With GGA-PBEsol, we obtain for Ag6NbVO8 (space group C2) an avg. distance from V to its 4 NNs of 1.733 Å and an avg. distance from Nb to its 4 NNs of 1.864 Å.